Calculations on 1:2 ordered perovskite barium calcium niobate with r²SCAN yield a net magnetic moment μ of 0.00 μB/atom.
With r2SCAN+SOC, we obtain for TiAl2Ru3 (space group P4/mmm) a mean density of states in a window of roughly ±0.2 eV centred on EF of 0.628 states/eV per atom.
Calculations on Be1 Ir1 Y1 (space group No. 62) with r²SCAN yield an incompressibility of 113 GPa.
Calculations on CaICl (space group Pmn21) with r2SCAN+rVV10 yield a pressure coefficient of the mean refractive index of 22.23 10⁻³ per GPa, a maximum stress-optic coefficient of 14.8 per TPa and a highest AO figure of merit for longitudinal acoustic waves of 20.3 10⁻¹⁵ s³/kg.
With r²SCAN, we obtain for C1 Mo2 N1 Ti2 (space group No. 119) a V/N of 12.6 A^3/atom.
Calculations on Hf1 N3 Zr2 (space group No. 139) with PET-OMat-S (machine-learned potential) yield a c44 of 100.7 GPa, a Poisson's ratio (Voigt–Reuss–Hill average) of 0.270, a vL (polycrystal) of 6.670 km s⁻¹, a vt (polycrystal) of 3.742 km s⁻¹ and a Debye temperature derived from elastic moduli of 541.8 K.
With r²SCAN, we obtain for Mg2 Sr2 Zn1 (space group No. 71) an energy width of the hyperbolic regime of 0.00 eV, a metric chroma (C*) of 1, a L* value of 84, a color coordinate a* of 0.00, a b* value of -1 and a lowest plasma energy Ep over electric-field directions of 3.08 eV.
Calculations on monoclinic Ga2S3 (space group Cc) with HSE06@PBE yield a theoretical min. direct gap of 2.945 eV. When it is measured, the band gap is 2.8 eV.
Calculations on Ge1 Nb1 Sb1 (space group No. 129) with GGA-PBEsol yield a room-temperature resistivity of 36.5 μΩ·cm.
With r²SCAN, we obtain for O6 Th1 U2 (space group No. 71) a maximum on-site magnetic moment of 1.67 μB and a magnetization of 0.00 T.
Calculations on Cs3CuCl5 (space group P-1) with r2SCAN+rVV10 yield an E_form of -1.81 eV per atom.
Calculations on vanadium(III) oxyfluoride (space group No. 31) with r2SCAN+rVV10 yield a density of 4.42 g/cc, a formation energy ΔEcp relative to the most competing phases of -38 meV atom⁻¹ and an E_coh of 5.90 eV per atom. As measured, VOF (rutile, P42/mnm) has a density of 4.41 g/cm³ (X-ray density, X-ray cell).
With r2SCAN+U, we obtain for Ag2 Cs1 F6 Fe1 (space group No. 216) a theoretical Eg of 1.01 eV.
With r²SCAN, we obtain for silver tetrathiophosphate (space group No. 31) a hole effective mass mh* harmonically averaged over directions of 0.971 m0.
Calculations on Cu1 I2 Sb1 Sr2 (space group No. 160) with r2SCAN+rVV10 yield a V/N of 34.7 A^3/atom.
Calculations on NiP4 (space group P21/c) with r²SCAN yield an E_form of -0.22 eV per atom.